We ran r2SCAN with spin–orbit coupling on cubic perovskite CsEuCl3 and found that its orbital moment μ_L of Eu for spins parallel to the a axis is -0.011 μ_B.